Calculated properties

Task: estimate the r2SCAN+SOC result for Tl2Te3 (C2/c) (remark: The undoped crystal's own electrons and holes change the coefficient by 10 μV/K or more up to 10¹⁸ per cm³ at 600 K and up to 10¹⁹ at 900 K, and the second set's often at heavier doping and lower temperature too. Those values, of which some even have their sign reversed, hang on the gap, and on giving electrons and holes the same relaxation time. r2SCAN usually makes a gap too narrow. HSE06 gives these bands a gap of 0.68 eV).
Answer: smallest principal value of intrinsic σ/τ at 300 K 7.1e-05 ×10¹⁸ per Ω m s, smallest principal value of intrinsic σ/τ at 600 K 0.037 ×10¹⁸ per Ω m s and smallest principal value of intrinsic σ/τ at 900 K 0.43 ×10¹⁸ per Ω m s